Simulation summary

* FrPN₂ (C2/c, monoclinic): DFT-r2SCAN electron mass (at 17° from the normal to the ab plane) 0.33 m_e, electron mass (at 17° from a) 0.38 m_e, electron mass (along b) 0.40 m_e
* BaSrCu₃CmO₇ (Pmm2, orthorhombic): r²SCAN+U (remark: Two compounds that might be among its lowest competing phases, Ba8Sr2Cu15Cm5O35 (structure by analogy, space group Pmm2, with 65 atoms in its primitive cell) and Ba5Sr2Cu5Cm8O25 (structure by analogy, space group Pbam, with 90 atoms in its primitive cell), went uncalculated, so the energy above the hull may be too low) energy above hull 37 meV/atom
* GaPSe3S (P1): r²SCAN and r²SCAN+rVV10 (remark: signs depend on the cell's orientation) Pockels coefficient (r52) -5.35 pm/V, Pockels coefficient (r41) -5.13 pm/V, Pockels coefficient (r63) -4.40 pm/V, Pockels coefficient (r51) 2.59 pm/V, Pockels coefficient (r13) 2.26 pm/V, Pockels coefficient (r23) -2.07 pm/V
* BaLuCuFeO₅ (P4mm, tetragonal): r²SCAN+U and HSE06 strongest infrared line 317 cm-1, strongest infrared line's intensity 2649 km/mol, total infrared intensity 6500 km/mol, highest polar longitudinal frequency 683 cm-1
* C₆H₁₂N₆O₉Pb (P1̄, triclinic): r²SCAN+rVV10 field gradient Vzz (Pb) -17.2 ×10²¹ V/m², field gradient's asymmetry (Pb) 0.44
* herderite (CaBe(PO₄)F): DFT-HSE06 electronic permittivity 2.51, refractive index 1.58, birefringence 0.030, reflectance below the gap 0.051, electronic polarisability 7.06 Å³ per formula unit; vs measured: refractive index 1.589 (herderite, at 589 nm, greatest principal value)
* Ba₂Hf₇O₁₆ (R3̄, rhombohedral): DFT-r2SCAN strongest infrared line 295 cm-1, strongest infrared line's intensity 6579 km/mol, total infrared intensity 25617 km/mol, highest polar longitudinal frequency 709 cm-1
* KGdP₂O₇·2H₂O (P2₁/c, monoclinic): DFT-r2SCAN (remark: without LO-TO splitting) highest zone-center phonon frequency 3732 cm-1
* Pt₂Cu (Pnma, orthorhombic), (001) surface plane, slab thickness = 8.1 Å: DFT-r2SCAN mean distance to the nearest neighbour 2.589 Å, distance between the film's outermost nuclei 6.484 Å, shortest distance between two atoms 2.564 Å
* Ni₅AlSe₂ (I4/mmm, tetragonal), nanosheet, 1-layer slab: rVV10 work function 4.89 eV
* La5FePb3 (P63/mcm): DFT-r2SCAN net magnetic moment 0.12 μB/atom
* InMo₃Se₃ (P6₃/m, hexagonal): HSE06 with spin–orbit coupling undoped carriers of each sign (300 K) 4.5e+19 per cm³, undoped carriers of each sign (600 K) 6.5e+19 per cm³, undoped carriers of each sign (900 K) 9.1e+19 per cm³
* Y3IrO6 (R-3), (21-31) surface: DFT-r2SCAN surface energy 1.31 J/m2
* Li3EuMnN3 (R-3): DFT-r2SCAN field gradient Vzz (N) -1.13 ×10²¹ V/m², field gradient's asymmetry (N) 0.19, quadrupole coupling size (N) 0.558 MHz, highest NQR line (N) 0.445 MHz
* Ti2Ni2Cu2InAl (P-4m2): PET-OMat-S (machine-learned potential) lowest optical phonon at the zone centre (negative if imaginary) 61.53 cm⁻¹
* C2/m magnesium molybdate (110) on a P4̄m2 AlGaAs₂ (100) [zincblende (110)] substrate: r²SCAN+rVV10 with HSE06 band edges valence offset (film less substrate) -4.26 eV, conduction offset (film less substrate) -0.90 eV
* P3̄m1 Sb₂Te (0001) deposited on R3̄m RbLaS₂ (0001): r²SCAN+rVV10 (remark: this method failed a lab check: work of separation) work of separation 0.22 J/m²
* Zn7Ga6 (R-3m): DFT-r2SCAN interband ε2 (3 eV) 7.9, interband ε2 (5 eV) 1.6
* LaAuO3 (P21/m), Co substituting for Au, 1 in 6: DFT-HSE06 theoretical widest gap near the Fermi level 3.203 eV, theoretical gap between filled and empty levels 3.203 eV, net spin moment of the cell 2 μB, largest spin moment on one atom 1.842 μB
* P6₃/mmc AuSn (101̄0) deposited on Pbcn calcium metaborate (001): r²SCAN+rVV10 shortest distance across 2.28 Å, interface dipole 1.10 eV
* Rb₂K₃PuO₆ (C2/m, monoclinic): r²SCAN+U nearest neighbours (Pu–O) 2.00 Å, nearest neighbours (K–O) 2.65 Å, nearest neighbours (Rb–O) 2.82 Å
* In₂SbAs (P4̄m2, tetragonal), temperature: 300: DFT-HSE06 share of the heat-carrying phonons' scattering that is by four-phonon collisions at 300 K by the Boltzmann equation in HSE06 16.0 %, free path beyond which half of the heat is carried at 300 K by the Boltzmann equation in HSE06 301.8 nm
* Ag3NbSe2S2 (Cmm2), Se on S's site, in the growth that favours it most: r²SCAN+rVV10 with HSE06 band edges (remark: Its formation energy is below zero at every Fermi level, so either the crystal takes up this defect in bulk, or a competing phase that would limit it isn't listed) formation energy with Fermi level at valence band top (charge 0) -0.12 eV
* Zr₂Co₂Pd (P4/mbm, tetragonal): DFT-r2SCAN plasma frequency 2.62 eV, rms Fermi velocity 2.63 ×10⁵ m/s, resistivity times mean free path 20.4 ×10⁻¹⁶ Ω m², lowest plasma frequency 2.62 eV, highest plasma frequency 2.63 eV, resistivity times mean free path along best axis 19.4 ×10⁻¹⁶ Ω m²
* CdZn₃Se₄ (P4̄3m, cubic), conduction electrons: HSE06 with spin–orbit coupling Seebeck coefficient at 900 K (doping 1e+18 per cm³) -380 μV/K, Seebeck coefficient at 900 K (doping 1e+19 per cm³) -193 μV/K, Seebeck coefficient at 900 K (doping 1e+20 per cm³) -65 μV/K
* amorphous tantalum aluminum lanthanum oxide (Al/(Ta+Al+La) = 0.24, La/(Ta+Al+La) = 0.13): r²SCAN+rVV10 (remark: a learned potential made the glass) density 6.719 g/cm³, Young's modulus 93.516 GPa, mean coordination of the cations 5.589, mean bond length 2.035 Å, formation energy -3.166 eV/atom
* LaRh3BAs (Cmcm): DFT-r2SCAN permittivity at 633 nm (ε1) 5.5, permittivity at 633 nm (ε2) 19
* MnCo₆As₄ (P6̄m2, hexagonal): r²SCAN with spin–orbit coupling spin magnetisation 0.63 T
* Im3̄m lithium (110)/Fd3̄m lanthanum zirconate (110) stack: r²SCAN+rVV10 with HSE06 band edges (remark: this method failed a lab check: a barrier's change between two metals on one substrate) electron barrier 0.976 eV, hole barrier 4.57 eV
* CaZn2 (Imma): DFT-HSE06 elastic constant C33 67.1 GPa, elastic constant C44 22.8 GPa, elastic constant C66 18.3 GPa
* Rb₃KAu₆S₅ (P31m, trigonal): r²SCAN+rVV10 electron density of states mass 1.0 m_e, effective density of conduction states at 300 K 2.5e+19 per cm³, distance to the next conduction band 0.67 eV, hole mass 3.2 m_e, hole density of states mass 5.1 m_e, effective density of valence states at 300 K 2.9e+20 per cm³
* dihafnium sulfide (P3̄m1, trigonal), (112̄0) surface plane, slab thickness = 8.5 Å: HISS+SOC (remark: doubtful: it includes the strain energy of another functional's geometry) surface energy 1.98 J/m2